Simulation summary

Formula & Symmetry & Theory & Computed energy band gap [eV] \\
\hline
Ag2MnPuO6 & R-3 & HSE06 hybrid DFT & 1.11 \\